Ti9Ni7O24 (R3) by r²SCAN → E_f -2.6 eV/atom
InAlS2Se (Cc) by GGA-PBEsol → E_f -0.8 eV/atom
cubic CsPbCl3 (Pm-3m) by GGA-PBEsol → E_f -1.5 eV/atom
karrooite (MgTi2O5) (Cmcm), on the r2SCAN structure by RPA (remark: from hcp Ti) → E_f -3.2 eV/atom; vs observed: formation enthalpy = -2509.3 kJ/mol (298 K, solution calorimetry)
Ag2BiScSe4 (Amm2) by vdW-DF-cx → E_f -0.5 eV/atom
PbAg4SiS6 (Cm) by HSE → E_f -0.3 eV/atom
Al3B4N4P3 (R3m) by MS-B86bl (remark: doubtful: it includes the strain energy of another functional's geometry) → E_f -0.4 eV/atom
Fe2SiO3Se (I4/mmm) by r2SCAN+rVV10 → E_f -1.7 eV/atom